Computed values

[DFT (r2SCAN)] Sc2SeS2 (#70): compression modulus = 59 GPa
[DFT (r2SCAN)] ScRu2Al (#123): compression modulus = 182 GPa
[r2SCAN+U] Li2Mn4FeAlO8 (#9): compression modulus = 100 GPa
[SevenNet-l3i5 (machine-learned potential)] V3Mo5 (#229): compression modulus = 244 GPa